Computed values

Task: estimate the MS-PBEl result for Ca2Ag2MnNi7 (space group Pm) (remark: doubtful: it includes the strain energy of another functional's geometry).
Answer: ΔHf 0.0 eV/atom

Task: estimate the optB88-vdW result for L12 CoPt3.
Answer: ΔHf -0.1 eV/atom